r²SCAN+rVV10 run on trigonal I2 Pb2 Te1 (P-3m1) finished: energy above hull = 8 meV/atom, cohesive energy = 2.95 eV/atom, density = 6.74 g/cm³, formation energy with spin-orbit coupling = -0.537 eV/atom
r2SCAN run on monoclinic O12 P4 Sn1 Zn1 (C2/c) finished: energy above hull = 64 meV/atom, cohesive energy = 5.02 eV/atom, density = 3.52 g/cm³, formation energy with spin-orbit coupling = -2.112 eV/atom
r2SCAN run on triclinic Al2 O9 P2 Rb2 (P-1) finished: energy above hull = 11 meV/atom, cohesive energy = 5.51 eV/atom, density = 3.08 g/cm³
r2SCAN run on trigonal Ba1 Nb1 O6 Pa1 (P-31c) finished: energy above hull = 53 meV/atom, cohesive energy = 6.95 eV/atom, density = 6.00 g/cm³, formation energy with spin-orbit coupling = -3.417 eV/atom
r²SCAN+rVV10 run on tetragonal Ba1 Br5 Cs1 Li2 (P4/mmm) finished: energy above hull = 8 meV/atom, cohesive energy = 3.59 eV/atom, density = 4.07 g/cm³
r2SCAN run on rhombohedral Li4 Sb1 Se8 Y3 (R-3m) finished: energy above hull = 7 meV/atom, cohesive energy = 4.23 eV/atom, density = 4.68 g/cm³, formation energy with spin-orbit coupling = -1.641 eV/atom
r²SCAN+U run on Fr2NaFeF6 (Fm-3m) finished: energy above hull = 14 meV/atom, density = 6.08 g/cm³, formation energy with spin-orbit coupling = -2.903 eV/atom
r²SCAN+U run on triclinic As2 Ba2 Cu1 O8 (P-1) finished: energy above hull = 31 meV/atom, density = 5.14 g/cm³
r2SCAN run on monoclinic Ag1 As1 S2 (Cc) finished: energy above hull = 27 meV/atom, cohesive energy = 3.06 eV/atom, density = 4.80 g/cm³ [lab value: Ag1 As1 S2 (smithite, C2/c): density 4.88 g/cm³]
r2SCAN run on tetragonal Ir1 Mn2 S4 (P4122) finished: energy above hull = 55 meV/atom, cohesive energy = 4.44 eV/atom, density = 5.55 g/cm³, formation energy with spin-orbit coupling = -0.809 eV/atom
r²SCAN+rVV10 run on orthorhombic Bi1 La3 Se6 (Cmc21) finished: energy above hull = 58 meV/atom, cohesive energy = 4.96 eV/atom, density = 5.98 g/cm³, formation energy with spin-orbit coupling = -1.795 eV/atom
r²SCAN+rVV10 run on rhombohedral Ca3 S8 Sr3 Ti1 (R-3m) finished: energy above hull = 55 meV/atom, cohesive energy = 5.04 eV/atom, density = 3.00 g/cm³
r²SCAN+U+rVV10 run on (NH4)2Co(SO4)2·6H2O (P21/c) finished: energy above hull = 0.0 meV/atom, density = 1.99 g/cm³ [lab value: density 1.902 g/cm³ (298 K)]
r2SCAN run on monoclinic Ac1 Cs1 F6 Rb2 (C2/m) finished: energy above hull = 88 meV/atom, cohesive energy = 4.58 eV/atom, density = 4.24 g/cm³, formation energy with spin-orbit coupling = -3.478 eV/atom
r2SCAN run on KSrCuH4 (P21/m) finished: energy above hull = 0.0 meV/atom, cohesive energy = 2.69 eV/atom, density = 2.84 g/cm³
r²SCAN+U run on tetragonal Al1 Cr1 O6 Sb1 (P42nm) finished: energy above hull = 21 meV/atom, density = 5.50 g/cm³, formation energy with spin-orbit coupling = -2.276 eV/atom